Simulation summary

| compound | symmetry | method | remark | result |
|---|---|---|---|---|
| HfTi<sub>5</sub>N<sub>6</sub> | P-1 | GFN1-xTB (tight binding) | - | cell volume 111.5 Å³; number of formula units Z 1; volume per atom 9.288 Å³ |
| MgCd<sub>3</sub>Se<sub>2</sub>Te<sub>2</sub> | P3m1 | PBE | - | cell volume 258.3 Å³; number of formula units Z 1 |
| CrTi<sub>3</sub>P<sub>4</sub> | P2/m | PET-OMat-S (machine-learned potential) | not the ground state | cell volume 122.4 Å³; number of atoms in the cell 8; volume per atom 15.30 Å³ |
| BaLa2Se3 | P-3m1 | MACE-MPA-0 (machine-learned potential) | - | cell volume 185.1 Å³; number of atoms in the cell 6 |
| NaTaN2 | R-3m | r2SCAN+rVV10 | - | cell volume (hexagonal axes) 141.2 Å³; number of atoms in the cell 12 |
| HgZn<sub>3</sub>S<sub>4</sub> | P3m1 | PBEsol | - | cell volume 165.4 Å³; number of formula units Z 1 |
| orthorhombic zinc monoantimonide | Pbca | r2SCAN+D3 | - | cell volume (16 atoms) 382.6 Å³ |
| B32 lithium aluminide | - | r²SCAN | - | cell volume 253.5 Å³; number of atoms in the cell 16 |
| ordered W<sub>0.25</sub>Mo<sub>0.75</sub>C | Pmn2<sub>1</sub> | PBEsol | - | cell volume 163.1 Å³; number of atoms in the cell 16; volume per atom 10.19 Å³ |
| Ba<sub>4</sub>Ge<sub>2</sub>Te<sub>3</sub> | F-43m | r2SCAN+rVV10 | - | cell volume (Z = 8) 2981 Å³; volume per atom 41.40 Å³ |
| CaAu<sub>2</sub>AgZn<sub>2</sub> | P-3m1 | BEEF-vdW | - | cell volume (6 atoms) 122.1 Å³ |
| Zn<sub>16</sub>AsO<sub>15</sub> | Cm | B3LYP | - | cell volume 819.8 Å³; number of atoms in the cell 64 |
| Ta<sub>6</sub>PdC<sub>5</sub> | P6<sub>3</sub>/mmc | r²SCAN | - | cell volume 291.6 Å³; number of formula units Z 2 |
| LaMgCd | P-6m2 | PBEsol | - | cell volume (3 atoms) 78.00 Å³ |
| Cs<sub>2</sub>MnVF<sub>6</sub> | P4/mmm | r2SCAN+U | - | cell volume (Z = 1) 159.7 Å³ |
| Cr23C6-type Fe<sub>23</sub>B<sub>6</sub> | Fm-3m | r²SCAN | - | cell volume (Z = 4) 1213 Å³; volume per atom 10.46 Å³ |